DFT results

According to r2SCAN + spin-orbit coupling, tetragonal ZnRh2Fe [P4/mmm, #123] has a Rh orbital moment for magnetization along the a axis of 0.030 μ_B.
According to r²SCAN, Sc2VB6 [P6/mmm] has a Vzz(Sc) of 0.69 ×10²¹ V/m², an EFG asymmetry parameter η at the Sc site of 0.00, a Sc quadrupolar coupling constant CQ (absolute value) of 3.69 MHz, a highest NQR transition frequency for Sc of 0.791 MHz, a Vzz(V) of 2.59 ×10²¹ V/m² and an EFG asymmetry parameter η at the V site of 0.00.